Q: What does r2SCAN+SOC give for Nb2PdS6 (space group C2/m, #12) (remark: The undoped crystal's own electrons and holes change the coefficient by 10 μV/K or more up to 10²⁰ per cm³ at 300 K, up to 10²⁰ at 600 K and up to 10²¹ at 900 K, and the second set's often at heavier doping and lower temperature too. Those values, of which some even have their sign reversed, hang on the overlap, and on giving electrons and holes the same relaxation time. r2SCAN can close a real gap. HSE06 gives these bands a gap of 0.01 eV)?
A: The undoped electrical conductivity normalised by relaxation time τ (third principal axis, 300 K) is 1.1 ×10¹⁸ per Ω m s, the undoped electrical conductivity normalised by relaxation time τ (third principal axis, 600 K) is 1.3 ×10¹⁸ per Ω m s and the undoped electrical conductivity normalised by relaxation time τ (third principal axis, 900 K) is 1.6 ×10¹⁸ per Ω m s.